Q: What does r²SCAN+rVV10 give for ZnCa₃O in #221?
A: The unit-cell volume (Z = 1) is 109.5 Å³.

Task: estimate the DFT (PBEsol) result for In₂PAs in #156.
Answer: unit-cell volume 321.4 Å³, number of formula units Z 3 and volume per atom 26.78 Å³

Task: estimate the DFT (PBE) result for wurtzite AlSb.
Answer: unit-cell volume (Z = 2) 120.4 Å³ and volume per atom 30.11 Å³

Q: What does DFT (LDA) give for InAu₅ in #189?
A: The unit-cell volume (Z = 1) is 103.0 Å³.

Q: What does DFT (r2SCAN) give for In₃Li₂ in #123?
A: The unit-cell volume (Z = 2) is 208.1 Å³ and the volume per atom is 20.81 Å³.

Q: What does DFT (r2SCAN) give for Sc2Zr6SO in Fm-3m?
A: The unit-cell volume (Z = 4) is 840.8 Å³.

Q: What does r²SCAN+rVV10 give for K4Sr28Sn11Bi28 in P222?
A: The unit-cell volume (Z = 1) is 2756 Å³.

Task: estimate the PET-MAD-S 1.6 (machine-learned potential) result for BaSrTi2O6 in Amm2.
Answer: unit-cell volume 249.3 Å³ and number of atoms in the cell 20

Task: estimate the r²SCAN+SOC result for PtIr₃Mo₄ in #35.
Answer: unit-cell volume (16 atoms) 236.9 Å³

Q: What does DFT (r2SCAN) give for AuBaF₄ in #140?
A: The unit-cell volume is 434.9 Å³ and the number of formula units Z is 4.

Q: What does MACE-MPA-0 (machine-learned potential) give for TaN in #189?
A: The unit-cell volume (Z = 3) is 66.97 Å³.

Q: What does rVV10 give for NiTaTi₂ in #123?
A: The unit-cell volume (4 atoms) is 63.59 Å³ and the volume per atom is 15.90 Å³.